Calculated properties

formula	symmetry	system	expt.	theory	remark	result
PrHo3S6	P21/m	Mn on Ho's site, site 2e at 0.16 0.25 0.59	-	r2SCAN with HSE06 band edges	-	number of unpaired spins in the +1 charge state (4f electrons not counted) 3; number of unpaired spins in the 0 charge state (4f electrons not counted) 4; number of unpaired spins in the -1 charge state (4f electrons not counted) 5
Ti3Nb2Si4	P21/c, no. 14	-	-	r2SCAN	-	unscreened Drude plasma energy 1.97 eV; minimum unscreened plasma energy over polarizations 1.92 eV; energy of the lowest plasmon mode 19.23 eV; negative of the ratio of the real to the imaginary part of the permittivity at 633 nm 0.03; αs (opaque sample) 44 %; visible light transmittance of a 10 nm film 27 %
anatase-type zirconium dioxide	-	(110) surface, slab thickness = 5.7 Å	ZrO2 (phase not stated): band gap 5.8 eV (gate oxide)	HSE06@PBE	-	computed band-gap energy 5.76 eV
Hf3SiC2	P63/mmc, no. 194	-	-	r2SCAN	-	magnetic moment per atom 0.00 μB/atom
ordered W0.5Mo0.5Co	P4/mmm, no. 123	-	-	r2SCAN	-	ΔEf 0.18 eV atom⁻¹
Ti3VC2	Imma, no. 74	-	-	r2SCAN	-	EFG Vzz (V) 8.75 ×10²¹ V/m²; (Vxx − Vyy)/Vzz at the V site 0.79; magnitude of the V quadrupole coupling constant 11.0 MHz; V NQR frequency ν_NQR (highest line) 2.20 MHz
Ba5Ge2Sb	I4/mcm	-	-	r2SCAN	-	B/G 1.59; compressional wave velocity 3.19 km/s; transverse elastic wave velocity vt 1.86 km/s; mean sound velocity vm 2.07 km/s; Debye temperature 181 K; minimum phonon thermal conductivity 0.33 W/(m·K)
Pb6SSe4Te	Cm	at 4.5 GPa	-	r2SCAN	-	V/N 27.7 Å³ per atom
Ir6In3SbS4	P2/m, no. 10	-	-	HSE06	-	computed band-gap energy 0.32 eV
Ni4TeSSe6	Cm	-	-	MACE-MPA-0 (machine-learned potential)	doubtful: it includes the strain energy of another functional's geometry	ΔEf -0.25 eV atom⁻¹
Cs3NdTm2Se6	C2/m, no. 12	-	-	r2SCAN+rVV10	-	shortest Tm–Se bond length 2.85 Å; shortest Nd–Se bond length 2.96 Å; shortest Cs–Se bond length 3.51 Å
LaZrIr	P4/nmm, no. 129	-	-	r2SCAN	-	lanthanum 5d occupation number per atom 2.3; lanthanum 5d band centre (filled states only, Fermi level at zero) -1.74 eV; lanthanum 4f occupation number per atom 0.2; lanthanum 4f band centre (filled states only, Fermi level at zero) -1.91 eV; zirconium 4d occupation number per atom 3.0; zirconium 4d band centre (filled states only, Fermi level at zero) -2.36 eV